First-principles data

Within r²SCAN+U, orthorhombic manganese aluminum vanadium oxide (Mn<sub>6</sub>AlVO<sub>16</sub>) (#69) is found to have a bulk modulus of 246 GPa. Within r2SCAN, PuZn2P2 (P-3m1) is found to have a net moment of 1.19 μB per atom. A substitutional Ca impurity at the Y site (CaY) in tetragonal intermetallic YZnGa<sub>2</sub> (#123) (substituted fraction x = 1/8) was studied in r2SCAN, where its density of states within about 0.4 eV of the Fermi level equals 0.336 states/eV per atom. A (001)-oriented surface of alpha-cristobalite SiO<sub>2</sub> (#92) (5.3 Å thick) was studied in HSE06, where its theoretical band gap equals 5.25 eV. As measured, bulk SiO2 (amorphous) has a band gap of 8.8 eV (photoconductivity threshold taken as the gap). Holes in NaTbSe2 (R-3m) was studied in r²SCAN with spin–orbit coupling, where its Seebeck coefficient at 900 K (doping 1e+18 per cm³) equals 680 μV/K, its Seebeck coefficient at 900 K (doping 1e+19 per cm³) equals 482 μV/K, its Seebeck coefficient at 900 K (doping 1e+20 per cm³) equals 291 μV/K and its Seebeck coefficient at 900 K (doping 1e+21 per cm³) equals 126 μV/K. Within r²SCAN+rVV10, monoclinic potassium iridium chloride (KIrCl<sub>6</sub>) (#15) is found to have a Neel temperature of 79 K, a mean field temperature of 118 K, a Curie Weiss temperature of -102 K, a magnon bandwidth of 33 meV, a fastest magnon speed of 20 km/s and a slowest magnon speed of 9.8 km/s. Within r2SCAN, cubic lutetium indium oxide (Lu<sub>3</sub>In<sub>5</sub>O<sub>12</sub>) (#230) is found to have an energy of formation of -2.45 eV per atom. cubic intermetallic MgRhPdGa (#216) was studied in PBEsol (remark: without LO-TO splitting), where its top optical phonon equals 310 cm⁻¹. rhombohedral Na<sub>2</sub>TeCl<sub>6</sub> (#148) was studied in r²SCAN+rVV10, where its energy above hull equals 7 meV/atom, its cohesive energy equals 2.80 eV/atom, its density equals 2.72 g/cm³ and its formation energy with spin-orbit coupling equals -1.386 eV/atom. monoclinic ordered PbS<sub>0.75</sub>Te<sub>0.25</sub> (#12) (+0.75% uniaxial strain parallel to [100]) was studied in PBEsol, where its energy relative to the unstrained cell equals 0.226 meV/atom and its uniaxial stress, positive in tension equals 0.372 GPa. Within r²SCAN+rVV10, tetragonal intermetallic TlIn<sub>4</sub> (#87) is found to have a volume of 26.4 Å³ per atom. trigonal Ce<sub>2</sub>H<sub>2</sub>ICl<sub>3</sub> (#156) was studied in r²SCAN+rVV10, where its nearest neighbours (Ce–H) equals 2.32 Å, its nearest neighbours (Ce–Cl) equals 2.89 Å and its nearest neighbours (H–I) equals 3.18 Å. Within r²SCAN+rVV10, amorphous Al<sub>0.8</sub>Y<sub>0.2</sub>O<sub>x</sub> (remark: a learned potential made the glass; this method failed its lab check; its conductivities tend to be low) is found to have a Allen-Feldman thermal conductivity (100 K) of 0.498 W/(m K), a Allen-Feldman thermal conductivity (150 K) of 0.760 W/(m K), a Allen-Feldman thermal conductivity (200 K) of 0.958 W/(m K), a Allen-Feldman thermal conductivity (250 K) of 1.10 W/(m K), a Allen-Feldman thermal conductivity (400 K) of 1.35 W/(m K) and a Allen-Feldman thermal conductivity (500 K) of 1.43 W/(m K). Within r²SCAN+SOC, rutile SnO2 (P42/mnm) (-1.2% biaxial strain in the (100) plane) is found to have an energy relative to the unstrained cell of 3.141 meV/atom and a mean in-plane stress, positive in tension of -3.472 GPa. orthorhombic CaB<sub>2</sub>O<sub>4</sub> (#66) was studied in SCAN+rVV10, where its energy of formation equals -2.93 eV per atom. When CaB2O4 (orthorhombic) is measured, the formation enthalpy is -2077 kJ/mol (298 K). Within r²SCAN+rVV10, AgCoO<sub>2</sub>(0001) [P6<sub>3</sub>/mmc] on a TlF<sub>3</sub>(010) [Pnma] substrate is found to have a work of separation of 1.52 J/m², a shortest distance across of 2.30 Å and an interface dipole of -3.21 eV.